Ba2TiVS6 (C2/m) by r2SCAN meta-GGA -> computed band gap 0.07 eV
MnRh4Al5 (P4/mmm) by r2SCAN meta-GGA -> absorption of a small sphere in water (400 to 700 nm) 18 μm²/μm³, absorption of a small sphere in water (700 to 1350 nm) 6.1 μm²/μm³